Simulation summary

Formula  Symmetry  Theory  Result
Pt2Zr2Si3Ge  No. 25  MACE-MPA-0 (machine-learned potential)  unit-cell volume 135.4 Å³; number of atoms in the cell 8
Ni3Pb4  C2/m  N12  unit-cell volume 276.4 Å³; number of formula units Z 2
Sr2Au4SnGe3  P-4m2  r²SCAN  unit-cell volume 223.8 Å³; number of formula units Z 1
MgSc2Ir intermetallic  No. 123  HSE03+SOC  unit-cell volume (4 atoms) 82.81 Å³
ZrVS2Se2  No. 12  rev-vdW-DF2  unit-cell volume (12 atoms) 251.9 Å³; volume per atom 20.99 Å³
Mg4TaNbN6 (magnesium tantalum niobium nitride)  No. 5  GGA-PBEsol  unit-cell volume (24 atoms) 292.7 Å³
Au6Sb3Te2Se  No. 8  r²SCAN  unit-cell volume 562.5 Å³; number of atoms in the cell 24; volume per atom 23.44 Å³
ZrCoAl5 intermetallic  No. 123  r²SCAN  unit-cell volume 111.6 Å³; number of atoms in the cell 7
In2PAs  No. 115  GGA-PBEsol  unit-cell volume 213.9 Å³; number of formula units Z 2
ReAlSi (rhenium aluminum silicide)  No. 8  r2SCAN+rVV10  unit-cell volume 240.8 Å³; number of formula units Z 6
MoFe2B4 (molybdenum iron boride)  No. 71  r²SCAN  unit-cell volume 117.0 Å³; number of atoms in the cell 14; volume per atom 8.360 Å³
Hf2FeCoSb2 (hafnium iron cobalt antimonide)  No. 115  GGA-PBE  unit-cell volume (6 atoms) 113.6 Å³; volume per atom 18.93 Å³
RbAg3Te2 (rubidium silver telluride)  No. 12  HISS  unit-cell volume (Z = 2) 454.6 Å³
NbSn2S6 (niobium tin sulfide)  No. 164  rev-vdW-DF2  unit-cell volume (9 atoms) 194.7 Å³
Sc5Ru4In  P4/mmm  GGA-PBEsol  unit-cell volume 170.8 Å³; number of atoms in the cell 10; volume per atom 17.08 Å³
Rh2AgZn3 intermetallic  No. 123  SOGGA11  unit-cell volume (Z = 1) 89.77 Å³; volume per atom 14.96 Å³
CrSn2 intermetallic  No. 180  PET-OMat-S (machine-learned potential)  unit-cell volume 200.5 Å³; number of atoms in the cell 9
Pt3Sn2Bi intermetallic  No. 63  r²SCAN  unit-cell volume 508.1 Å³; number of formula units Z 4; volume per atom 21.17 Å³
SiSn  Imm2  GFN1-xTB (tight binding)  unit-cell volume 229.2 Å³; number of formula units Z 4
Ca2BeSi2  Cmcm  r²SCAN  unit-cell volume (20 atoms) 420.2 Å³; volume per atom 21.01 Å³
CaLaFe4Pb4  P4/mmm  HSE06  unit-cell volume (Z = 1) 245.3 Å³
NaInTe2 (sodium indium telluride)  No. 140  r2SCAN0  unit-cell volume (Z = 4) 504.2 Å³; volume per atom 31.51 Å³
Cs4WS5 (cesium tungsten sulfide)  No. 11  r²SCAN  unit-cell volume (Z = 2) 834.6 Å³
AgBr (silver bromide)  No. 129  vdW-DF-cx  unit-cell volume 94.32 Å³; number of atoms in the cell 4
In4BSb5  No. 160  GGA-PBEsol  unit-cell volume (hexagonal axes) 937.1 Å³; number of atoms in the cell 30; volume per atom 31.24 Å³
V2MnGeN  I4/mcm  GGA-PBEsol  unit-cell volume 229.7 Å³; number of atoms in the cell 20; volume per atom 11.48 Å³
HfIrCu intermetallic  No. 63  r²SCAN  unit-cell volume (12 atoms) 192.8 Å³; volume per atom 16.06 Å³
BiSbSe3  No. 11  SevenNet-0+D3(BJ) (machine-learned potential)  unit-cell volume (10 atoms) 273.1 Å³; volume per atom 27.31 Å³
β′-CuZn  -  PET-OMat-S (machine-learned potential)  unit-cell volume (Z = 1) 25.92 Å³
WO3 (tungsten oxide)  No. 107  r2SCAN+rVV10  unit-cell volume 127.0 Å³; number of atoms in the cell 8
Mn7SbO8(AsO4)  Imma  r2SCAN+U  unit-cell volume 1026 Å³; number of formula units Z 4; volume per atom 12.21 Å³
Ta6Co8Be15 intermetallic  No. 225  r²SCAN  unit-cell volume (116 atoms) 1199 Å³